We ran r²SCAN with HSE06 band edges on substitutional silicon on the gallium site in ordered Ga0.75Al0.25N (Pm) (1b (0.0 0.5 0.5), allowed μi giving the lowest defect E_form) and found that its formation energy ΔEf with the Fermi level at the center of the bandgap is -0.54 eV.

When substitutional phosphorus on the silicon site in Cu2ZnSiSe2S2 (C2) (growth conditions giving the lowest defect formation energy) is calculated with r²SCAN with HSE06 band edges, the formation energy ΔEf with the Fermi level at the center of the bandgap is 2.32 eV.

We ran r²SCAN with HSE06 band edges on Si on Ga's site in Ag2GaAlO4 (P-3m1) (in equilibrium with the phases into which the crystal would decompose) and found that its formation energy ΔEf with the Fermi level at the center of the bandgap is 0.83 eV.

When Y vacancy in Y3BiO3 (C2/m) (site 4i at 0.13 0 0.9, in the growth that favours it most) is calculated with r²SCAN with HSE06 band edges (remark: further charges may be stable), the formation energy ΔEf with the Fermi level at the center of the bandgap is 0.12 eV.